Simulation summary

r2SCAN gives Pt$_5$InGa [P4/mmm] a DOS at the Fermi level (SOC included) of 0.64 per eV per atom.

r2SCAN+rVV10 predicts that CsTi$_3$Bi$_5$ [P6/mmm] has a DOS at the Fermi level (SOC included) of 0.60 per eV per atom.

r2SCAN gives Sr$_7$Al$_4$Sn$_9$ [Fmm2] a DOS at the Fermi level (SOC included) of 0.35 per eV per atom.

r2SCAN gives Li$_4$IrCuGe$_2$ [P$\bar{4}$m2] a DOS at the Fermi level (SOC included) of 0.32 per eV per atom.